Calculated properties

trigonal Rh2PdTe6 in P-31m | r2SCAN+rVV10 | energy above the hull (EAH): 9 meV/atom | atomisation energy per atom: 3.88 eV per atom | density of states at the Fermi level: 0.40 per eV per atom | γ_bare: 8.46 mJ/(mol K²) | density ρ: 8.23 g/cm³ | ΔH_f (incl. SOC): -0.424 eV per atom
orthorhombic Pt5Ni5La2 in Pmmm | DFT-r2SCAN | energy above the hull (EAH): 2 meV/atom | atomisation energy per atom: 5.62 eV per atom | density of states at the Fermi level: 0.69 per eV per atom | γ_bare: 19.6 mJ/(mol K²) | density ρ: 13.1 g/cm³ | ΔH_f (incl. SOC): -0.648 eV per atom
monoclinic Al9Ir3Y2 in C2/c | DFT-r2SCAN | energy above the hull (EAH): 0.0 meV/atom | atomisation energy per atom: 5.36 eV per atom | density of states at the Fermi level: 0.30 per eV per atom | γ_bare: 10.1 mJ/(mol K²) | density ρ: 7.14 g/cm³ | ΔH_f (incl. SOC): -0.934 eV per atom
orthorhombic InAg3 in Pmmn | DFT-r2SCAN | energy above the hull (EAH): 0.0 meV/atom | atomisation energy per atom: 2.81 eV per atom | density of states at the Fermi level: 0.30 per eV per atom | γ_bare: 2.88 mJ/(mol K²) | density ρ: 9.93 g/cm³
CaCo2Si2 in I4/mmm | PBEsol+DMFT | Sommerfeld constant: 5.510 mJ/(mol K²)
amorphous As44Se36Ga20 | r2SCAN+rVV10 (remark: a learned potential made the glass) | vibrational contribution to the entropy at 300 K: 4.62 k_B per atom | zero-point energy: 28.3 meV/atom
tetragonal Au4SrAs2 in P42/mnm | DFT-r2SCAN | energy above the hull (EAH): 106 meV/atom | atomisation energy per atom: 3.39 eV per atom | density of states at the Fermi level: 0.28 per eV per atom | γ_bare: 4.62 mJ/(mol K²) | density ρ: 11.72 g/cm³ | ΔH_f (incl. SOC): -0.354 eV per atom
rhombohedral VAuSe2 in R-3m, at 15 GPa | PBEsol+DMFT | Sommerfeld constant: 5.024 mJ/(mol K²)
orthorhombic MnZr3 in Cmcm | DFT-r2SCAN | energy above the hull (EAH): 78 meV/atom | atomisation energy per atom: 5.06 eV per atom | density of states at the Fermi level: 1.08 per eV per atom | γ_bare: 10.20 mJ/(mol K²) | density ρ: 6.40 g/cm³
monoclinic InAg8Cu2 in C2/m | DFT-r2SCAN | energy above the hull (EAH): 69 meV/atom | atomisation energy per atom: 2.97 eV per atom | density of states at the Fermi level: 0.27 per eV per atom | γ_bare: 6.9 mJ/(mol K²) | density ρ: 10 g/cm³
rhombohedral TiHfN2 in R-3m | PBEsol+DMFT | Sommerfeld constant: 4.336 mJ/(mol K²)
monoclinic Pt6Rh2V in C2/m | DFT-r2SCAN | energy above the hull (EAH): 41 meV/atom | atomisation energy per atom: 5.77 eV per atom | density of states at the Fermi level: 1.01 per eV per atom | γ_bare: 21.51 mJ/(mol K²) | density ρ: 17.94 g/cm³ | ΔH_f (incl. SOC): -0.253 eV per atom
trigonal CdAg2Cs3Cl9 in P-3m1 | r2SCAN+rVV10 | energy above the hull (EAH): 19 meV/atom | atomisation energy per atom: 3.00 eV per atom | density of states at the Fermi level: 0.23 per eV per atom | γ_bare: 8.1 mJ/(mol K²) | density ρ: 4.26 g/cm³
rhombohedral Bi6O8S in R-3 | DFT-r2SCAN | isochoric heat capacity C_V at T = 50 K: 111 J/(mol K) | isochoric heat capacity C_V at T = 100 K: 190 J/(mol K) | isochoric heat capacity C_V at T = 200 K: 279 J/(mol K) | isochoric heat capacity C_V at T = 298 K: 320 J/(mol K) | isochoric heat capacity C_V at T = 600 K: 358 J/(mol K) | isochoric heat capacity C_V at T = 1000 K: 368 J/(mol K)
rhombohedral InSbSe2 in R-3m | r2SCAN+rVV10 | isochoric heat capacity C_V at T = 50 K: 60.8 J/(mol K) | isochoric heat capacity C_V at T = 100 K: 86.8 J/(mol K) | isochoric heat capacity C_V at T = 200 K: 96.4 J/(mol K) | isochoric heat capacity C_V at T = 298 K: 98.0 J/(mol K) | isochoric heat capacity C_V at T = 600 K: 99.2 J/(mol K) | isochoric heat capacity C_V at T = 1000 K: 99.6 J/(mol K)
tetragonal Cu4Zr2As5 in I4/mmm | DFT-r2SCAN | energy above the hull (EAH): 36 meV/atom | atomisation energy per atom: 4.24 eV per atom | density of states at the Fermi level: 0.22 per eV per atom | γ_bare: 5.7 mJ/(mol K²) | density ρ: 7.46 g/cm³
cubic InCoTi2 in F-43m | PBEsol+DMFT | Sommerfeld constant: 54.24 mJ/(mol K²)
monoclinic AgZr2 in C2/m | DFT-r2SCAN | energy above the hull (EAH): 81 meV/atom | atomisation energy per atom: 4.77 eV per atom | density of states at the Fermi level: 0.80 per eV per atom | γ_bare: 5.64 mJ/(mol K²) | density ρ: 7.57 g/cm³
monoclinic Rh4Mg7La3 in C2/m | DFT-r2SCAN | energy above the hull (EAH): 30 meV/atom | atomisation energy per atom: 3.73 eV per atom | density of states at the Fermi level: 0.46 per eV per atom | γ_bare: 15.3 mJ/(mol K²) | density ρ: 5.46 g/cm³
rhombohedral Co17Hf2 in R-3m | DFT-r2SCAN | energy above the hull (EAH): 39 meV/atom | atomisation energy per atom: 4.97 eV per atom | density of states at the Fermi level: 0.70 per eV per atom | γ_bare: 31.3 mJ/(mol K²) | density ρ: 9.94 g/cm³ | ΔH_f (incl. SOC): -0.068 eV per atom
hexagonal InNi2 | PBEsol+DMFT | Sommerfeld constant: 5.820 mJ/(mol K²)
cubic Pd20Pm3P6 in Fm-3m | r2SCAN, harmonic, at constant volume | constant-volume heat capacity at 298 K (r2SCAN, harmonic approximation): 684 J/(mol K)
tetragonal Nb3Te2 in I4/mmm, -1.5% uniaxial strain along [110] | PBEsol+DMFT | Sommerfeld constant: 5.880 mJ/(mol K²)
A15 PtNb3 | DFT-PBEsol | lowest q = 0 optical phonon frequency ν_opt (minus sign if imaginary): 67.74 cm^-1 | average linear thermal expansion coefficient at 300 K: 6.348 ×10⁻⁶ K⁻¹ | macroscopic Grüneisen parameter at 300 K: 1.767 | C_p(300 K): 99.32 J/(mol K) | entropy at 298.15 K: 144.16 J/(mol K)
monoclinic Zn2NiSr8 in C2/m | r2SCAN+rVV10 | energy above the hull (EAH): 101 meV/atom | atomisation energy per atom: 2.15 eV per atom | density of states at the Fermi level: 0.82 per eV per atom | γ_bare: 21.1 mJ/(mol K²) | density ρ: 3.12 g/cm³
hexagonal AuSrP in P-6m2 | DFT-r2SCAN | energy above the hull (EAH): 7 meV/atom | atomisation energy per atom: 3.91 eV per atom | density of states at the Fermi level: 0.12 per eV per atom | γ_bare: 0.81 mJ/(mol K²) | density ρ: 7.55 g/cm³ | ΔH_f (incl. SOC): -1.056 eV per atom
monoclinic TiLiKSe3 in C2/c | r2SCAN+rVV10 | S_vib(50 K): 33.6 J/(mol K) | S_vib(100 K): 87.0 J/(mol K) | S_vib(200 K): 167.4 J/(mol K) | S_vib(298 K): 222.0 J/(mol K) | S_vib(600 K): 322.8 J/(mol K) | S_vib(1000 K): 398.4 J/(mol K)
monoclinic Pu2CaRbCl8 in P2/m | r2SCAN+rVV10 | energy above the hull (EAH): 88 meV/atom | atomisation energy per atom: 4.22 eV per atom | density of states at the Fermi level: 0.44 per eV per atom | γ_bare: 12.5 mJ/(mol K²) | density ρ: 4.02 g/cm³ | ΔH_f (incl. SOC): -2.434 eV per atom
orthorhombic ZnSc2N in Cmcm, element: Zn | r2SCAN, harmonic, at constant volume | constant-volume heat capacity at 298 K (r2SCAN, harmonic approximation): 85.2 J/(mol K)
cubic PdRhY2 in Fm-3m | PBEsol+DMFT | Sommerfeld constant: 4.964 mJ/(mol K²)
orthorhombic MoW2C2Si in Amm2 | PBEsol+DMFT | Sommerfeld constant: 6.540 mJ/(mol K²)
tetragonal Pt2MoTa in I4/mmm | DFT-r2SCAN | energy above the hull (EAH): 77 meV/atom | atomisation energy per atom: 6.77 eV per atom | density of states at the Fermi level: 0.68 per eV per atom | γ_bare: 6.40 mJ/(mol K²) | density ρ: 17.72 g/cm³ | ΔH_f (incl. SOC): -0.534 eV per atom